First-principles data

At the HSE06 with spin-orbit coupling level, orthorhombic ZnGeN2 (Pna21, #33) shows a valley splitting of the valence edge in HSE06 of 0.000 meV, a share of Rashba's pattern in the conduction edge's spins in HSE06 of 0.00 % and a share of Rashba's pattern in the valence edge's spins in HSE06 of 0.00 %.